Calculated properties

According to DFT (r2SCAN), the (100) surface plane of Ge2O6Ti (space group C2/c) (half a plane of O termination above Ge, half a plane of O and O, from the bulk band edges) has a surface ionization energy of 8.3 eV.